Computed values

Task: estimate the r2SCAN+rVV10 result for BaLaCo₂O₅ in P4/mmm, No. 123.
Answer: unit cell volume 116.9 Å³ and number of formula units Z 1

Q: What does rev-vdW-DF2 give for CuGaSTe in R3m, No. 160?
A: The cell volume (hexagonal axes, Z = 3) is 260.9 Å³ and the volume per atom is 21.74 Å³.